DFT results

| formula | space group | case | theory | remark | result |
|---|---|---|---|---|---|
| AgScSi2O6 | C2/c | - | r²SCAN | - | shear modulus 57 GPa; Young's modulus 148 GPa |
| Nb3CSb | Cmcm | - | r²SCAN | - | formation energy -0.45 eV/atom |
| HgGa2GeP4 | Pmn2_1 | - | HSE | - | magnetic moment 0.00 μB/atom |
| PrNiC2 | Amm2 | - | r²SCAN | - | width of hyperbolic range 0.36 eV; mean interband ε2 from 800 to 2500 nm 6.7 |
| Cu3I2Cl | Imm2 | - | r²SCAN+rVV10 | - | electron effective mass 0.22 m_e |
| Sc6PTe3Se2 | C2/m | - | r²SCAN | - | electrons per atom (filled shells, Te 5p) 4.7; band centre from the Fermi level (filled shells, Te 5p) -3.97 eV; electrons per atom (filled shells, Se 4p) 4.8; band centre from the Fermi level (filled shells, Se 4p) -5.00 eV |
| copper germanium sulphide (Cu2GeS3) | Imm2 | Cu_{Ge}, in the growth that favours it most | r²SCAN with HSE06 band edges | - | formation energy with Fermi level at valence band top (charge -2) 2.37 eV |
| KLiS | P-6m2 | - | WC | without LO-TO splitting | highest zone-center phonon 422 cm-1 |
| CaMn2O4 | Pbcm | - | r²SCAN+U and HSE06 | - | static dielectric constant 14.9 |
| ZrTiSe2Te2 | P3m1 | - | r²SCAN+D3(BJ) | - | density of states within about 0.2 eV of the Fermi level 0.279 states/eV per atom |
| Na2YSbTe4 | P2/m | - | r²SCAN+rVV10 | - | energy above hull 5 meV/atom; cohesive energy 3.48 eV/atom; density 5.11 g/cm³; formation energy with spin-orbit coupling -1.040 eV/atom |
| cobalt monotelluride (CoTe) | P4/nmm | - | r²SCAN+rVV10 | - | nearest neighbours (Co–Te) 2.52 Å |
| MnCo5 | C2/m | - | r²SCAN | - | magnetic moment 2.15 μB/atom |
| MnPtNi4 | Cmmm | +1.5% uniaxial strain along [100] | HSE | - | volume 12.7 Å³/atom |
| Ba6Ca2Ru3TaO18 | Cm | - | r²SCAN | - | nearest neighbours (Ru–O) 1.88 Å; nearest neighbours (Ta–O) 1.89 Å; nearest neighbours (Ca–O) 2.24 Å; nearest neighbours (Ba–O) 2.71 Å |
| frankdicksonite (barium difluoride) | - | K_{Ba}, in the growth that favours it most | r²SCAN with HSE06 band edges | further charges may be stable | formation energy with Fermi level in mid gap -1.44 eV |